Simulation summary

r²SCAN+rVV10 predicts that ZnRh2SiS6 (I41/amd) has a volume per atom of 17.9 Å3/atom.